DFT results

| Compound | Space group | Method | Remark | Result |
|---|---|---|---|---|
| TaNbRu5Rh | No. 25 | AM05 | - | conventional cell volume 113.6 Å³; number of formula units Z 1 |
| EuInGeH | P3m1 | r2SCAN | - | unit-cell volume (4 atoms) 83.16 Å³ |
| Ti3Al4 | No. 139 | r2SCAN | - | cell volume 225.9 Å³; number of formula units Z 2; volume per atom 16.13 Å³ |
| HfSnO4 | I41/a | HSE06+D3 | - | unit cell volume 265.0 Å³; number of formula units Z 4 |
| Cu2Sn | Fd-3m | PBEsol | - | cell volume V 362.5 Å³; number of atoms in the cell 24 |
| AmTe | No. 225 | r2SCAN+rVV10 | - | conventional cell volume (Z = 4) 264.2 Å³; volume per atom 33.03 Å³ |
| Li4Nb3V5O16 | No. 8 | PBE+U | - | volume of the unit cell 623.3 Å³; number of formula units Z 2 |
| LiBC2O4F2·2H2O | P21/c | r2SCAN+rVV10 | - | volume of the conventional unit cell (64 atoms) 603.5 Å³ |
| Si5C | No. 10 | PBEsol | - | unit-cell volume 196.0 Å³; number of atoms in the cell 12 |
| spinel MgV2O4 | - | PBE | not the ground state | unit cell volume 603.6 Å³; number of formula units Z 8 |
| TaN | No. 221 | PBEsol | - | conventional cell volume (Z = 3) 74.95 Å³; volume per atom 12.49 Å³ |
| Mn2Co | No. 139 | r2SCAN | - | unit-cell volume 75.30 Å³; number of formula units Z 2; volume per atom 12.55 Å³ |
| Ba4Ge3Bi | No. 38 | r2SCAN+rVV10 | - | cell volume V (16 atoms) 561.8 Å³; volume per atom 35.11 Å³ |
| CaZn3SeTe3 | No. 160 | LDA | - | unit-cell volume (hexagonal axes) 692.7 Å³; number of atoms in the cell 24; volume per atom 28.86 Å³ |
| PdAg5 | No. 65 | PET-OMat-S (machine-learned potential) | - | volume of the conventional unit cell 207.8 Å³; number of formula units Z 2; volume per atom 17.32 Å³ |
| BaCu9Zn4 | No. 140 | r2SCAN | - | unit-cell volume (56 atoms) 819.8 Å³ |
| Sc2Ti4N3S3 | No. 15 | r2SCAN | - | unit-cell volume (48 atoms) 615.4 Å³; volume per atom 12.82 Å³ |
| L12 MnPt3 | No. 221 | r2SCAN+rVV10 | - | unit-cell volume 59.38 Å³; number of formula units Z 1; volume per atom 14.85 Å³ |
| Ti5Ga | No. 65 | TM | - | volume of the conventional unit cell 196.6 Å³; number of atoms in the cell 12; volume per atom 16.38 Å³ |
| SrMg3Cd8Te12 | No. 1 | HSEsol | - | unit cell volume 836.9 Å³; number of formula units Z 1; volume per atom 34.87 Å³ |
| KUO3 | Pm-3m | SevenNet-l3i5 (machine-learned potential) | - | cell volume V (5 atoms) 81.11 Å³ |
| ordered In0.8Ga0.2N | No. 166 | r2SCAN | - | unit-cell volume (hexagonal axes, 30 atoms) 359.0 Å³ |
| ScPtPdZn | No. 119 | r2SCAN | - | conventional cell volume (8 atoms) 125.0 Å³; volume per atom 15.62 Å³ |
| NiPdSn2 | P21/m | PET-OMat-S (machine-learned potential) | - | unit cell volume (8 atoms) 145.4 Å³; volume per atom 18.17 Å³ |